DFT results

1. ordered Na0.5Li0.5TlCl4 [I-4, no. 82]: r²SCAN+rVV10 principal component of the electric field gradient at the sodium site 0.53 ×10²¹ V/m², asymmetry parameter of the electric field gradient at Na 0.00, magnitude of the Na quadrupole coupling constant 1.32 MHz, highest nuclear quadrupole resonance frequency of sodium 0.661 MHz, principal component of the electric field gradient at the lithium site 0.076 ×10²¹ V/m², asymmetry parameter of the electric field gradient at Li 0.00
2. Zn3WO6 [R3]: r²SCAN+rVV10 formation energy from the elements -1.93 eV per atom
3. Ag/AlGaSb2(001) interface: r2SCAN meta-GGA interface energy E_int 0.68 J m-2
4. C2CaO6Zn [P-42_1m, no. 113]: PBE0 net spin moment 0.00 μ_B/atom